{"formula": "hexagonal TaSi2N4", "sg": "#194", "xc": "r2SCAN", "unit-cell volume [Å³]": 151.1, "number of atoms in the cell": 14}
{"formula": "orthorhombic Nb2Pd3", "sg": "#71", "xc": "HSEsol", "unit-cell volume (10 atoms) [Å³]": 153.4}